crystal, space group, system, theory, result
AlCuSe4Zn2, No. 121, -, AFQMC on cohesion (against r²SCAN), AFQMC correction to E_coh 0.03 eV atom⁻¹
Ba2Cl7Gd, No. 14, T/K = 300, r²SCAN+rVV10, κph 0.66 W/mK; lattice thermal conductivity κ_pure of isotopically pure material 0.66 W/mK; lattice thermal conductivity of a polycrystal with 100 nm grains 0.59 W/mK; phonon thermal diffusivity Dph 0.46 mm²/s; volumetric heat capacity at constant volume 1.43 MJ/(m³ K); heat-capacity-weighted anharmonic linewidth (% of frequency) 5.8
IrY6Zn5, No. 65, -, r2SCAN, worst-axis resistivity scaling figure of merit ρ0 × λ 23.8 ×10⁻¹⁶ Ω m²
TaN, I41md, -, r2SCAN, static εr 22.1